DFT results

When La2NbIr4Si3 (P-4m2) is calculated with r2SCAN meta-GGA, the total spin moment M_spin with spin–orbit coupling (SOC) is 0.00 μB per formula unit. We ran r2SCAN meta-GGA on HoB12(111) surface (Fm-3m, cubic) and found that its surface energy is 3.1 J m-2. When AgTa2O6 (C2/m, monoclinic) is calculated with r2SCAN shifted to the HSE06 gap, the calculated absorption edge offset above E_g is 0.24 eV, the direct-transition absorption onset at α = 10 × 10⁴ cm⁻¹ is 2.07 eV and the ideal solar cell efficiency for a 0.5 μm thick absorber with direct absorption only is 18.5 %. When Sn substituting for Zn (site 1 of 2) in 4H-ZnS (P63mc) (6.25% Sn) is calculated with HSE06 hybrid DFT, the calculated widest DOS gap near the Fermi level E_F is 1.562 eV and the calculated E_gap (HOMO-LUMO) is 1.562 eV. In the lab, undoped ZnS (4H, P63mc) shows a band gap of 3.85 eV.